Compound; Space group; Method; Static dielectric constant
silver dicyanamide; P3121, no. 152; r²SCAN and r²SCAN+rVV10; 7.8